GaAl3P3N in Pmm2
functional: WC
cell volume V (Z = 1): 139.3 Å³

wurtzite CuI
functional: GFN1-xTB (tight binding)
cell volume V (4 atoms): 118.9 Å³